Simulation summary

PF5 (P63/mmc) / r2SCAN+D3 / net moment: 0.00 μB/atom
CsNaRe₂O₈ (P3̄m1) / r²SCAN / net moment: 0.00 μB/atom
SrMgH₄ (Cmc2₁) / optB86b-vdW / net moment: 0.00 μB/atom
NaHg₄F₅ (Pmn2₁) / r²SCAN / net moment: 0.00 μB/atom
GdNi₃Al₂ (P6/mmm) / r²SCAN / net moment: 1.20 μB/atom
thallium indium disulfide (I4̄2d) / r2SCANh / net moment: 0.00 μB/atom
Na4MoO5 (P-1) / PBE / net moment: 0.00 μB/atom
Sc₂RuB₆ (P6/mmm) / PBE / net moment: 0.00 μB/atom